crystal & space group & system & method & ΔE for site exchange of a nearby atom pair [eV] \\
\hline
NiZnSn & F-43m & Sn_Zn + Zn_Sn antisite pair, charge: 0 & r2SCAN meta-GGA & 0.62 \\